| Compound | Symmetry | System | Functional | Mean outward shift of the defect site's first shell of neighbours [Å] | Largest shift of a host atom [Å] |
|---|---|---|---|---|---|
| orthorhombic CdZn₇Se₂Te₆ | Pmm2 | V_Te (q = 0) (site 3 of 4), cell size N_atoms = 32 | r²SCAN | -0.248 | 1.616 |